DFT results

BaCa6Mg6 in No. 71
functional: r²SCAN
product λ⟨ω²⟩ of EPC constant and mean square phonon frequency in r2SCAN, with any SOC correction: 76 meV²
logarithmic average phonon frequency ω_log in r2SCAN, including any spin-orbit correction: 11.0 meV
clean-limit depairing current density: 0.00 MA/cm²

Pd2Te3 in No. 166
functional: Eliashberg theory (on r²SCAN's linear response, with PBEsol's spin-orbit correction)
product λ⟨ω²⟩ of EPC constant and mean square phonon frequency in r2SCAN, with any SOC correction: 62 meV²
logarithmic average phonon frequency ω_log: 8.7 meV